orthorhombic CuLaSrTe2Se [Cmcm] by r2SCAN+rVV10 => mean on-site interatomic force constant (IFC) for Sr 50 N/m, mean on-site interatomic force constant (IFC) for La 116 N/m, mean on-site interatomic force constant (IFC) for Cu 41 N/m, mean on-site interatomic force constant (IFC) for Te 87 N/m, mean on-site interatomic force constant (IFC) for Se 87 N/m
monoclinic MnOF2 [P21/c] by r2SCAN+U => mean on-site interatomic force constant (IFC) for Mn 192 N/m, mean on-site interatomic force constant (IFC) for O 324 N/m, mean on-site interatomic force constant (IFC) for F 90 N/m
BaSr2CaTe4 [P2/m] by r2SCAN+rVV10 => mean on-site interatomic force constant (IFC) for Ba 77 N/m, mean on-site interatomic force constant (IFC) for Sr 63 N/m, mean on-site interatomic force constant (IFC) for Ca 44 N/m, mean on-site interatomic force constant (IFC) for Te 64 N/m
monoclinic NbMgLa2O6 [P21/c] by r²SCAN => mean on-site interatomic force constant (IFC) for La 169 N/m, mean on-site interatomic force constant (IFC) for Mg 170 N/m, mean on-site interatomic force constant (IFC) for Nb 396 N/m, mean on-site interatomic force constant (IFC) for O 156 N/m
monoclinic PdNa2O3 [C2/m] by r²SCAN => mean on-site interatomic force constant (IFC) for Na 85 N/m, mean on-site interatomic force constant (IFC) for Pd 521 N/m, mean on-site interatomic force constant (IFC) for O 194 N/m
LaPd2Al3 [P6/mmm] by r²SCAN => mean on-site interatomic force constant (IFC) for La 106 N/m, mean on-site interatomic force constant (IFC) for Pd 79 N/m, mean on-site interatomic force constant (IFC) for Al 101 N/m
tetragonal Pb2BaBrF5 [P4/nmm] by r²SCAN => mean on-site interatomic force constant (IFC) for Ba 87 N/m, mean on-site interatomic force constant (IFC) for Pb 120 N/m, mean on-site interatomic force constant (IFC) for Br 24 N/m, mean on-site interatomic force constant (IFC) for F 68 N/m
trigonal ZnC2O4·4H2O [P3121] by r2SCAN+rVV10 => mean on-site interatomic force constant (IFC) for Zn 171 N/m, mean on-site interatomic force constant (IFC) for H 263 N/m, mean on-site interatomic force constant (IFC) for C 885 N/m, mean on-site interatomic force constant (IFC) for O 500 N/m
BiSiF7 [P21] by r²SCAN => mean on-site interatomic force constant (IFC) for Bi 206 N/m, mean on-site interatomic force constant (IFC) for Si 598 N/m, mean on-site interatomic force constant (IFC) for F 160 N/m
rhombohedral MnAg2TeO6 [R3] by r2SCAN+U => mean on-site interatomic force constant (IFC) for Ag 53 N/m, mean on-site interatomic force constant (IFC) for Mn 448 N/m, mean on-site interatomic force constant (IFC) for Te 664 N/m, mean on-site interatomic force constant (IFC) for O 215 N/m
beta-BiI [C2/m] by r2SCAN+rVV10 => mean on-site interatomic force constant (IFC) for Bi 90 N/m, mean on-site interatomic force constant (IFC) for I 45 N/m
CuAu-ordered AlCuSe2 by r2SCAN+rVV10 => mean on-site interatomic force constant (IFC) for Cu 60 N/m, mean on-site interatomic force constant (IFC) for Al 144 N/m, mean on-site interatomic force constant (IFC) for Se 127 N/m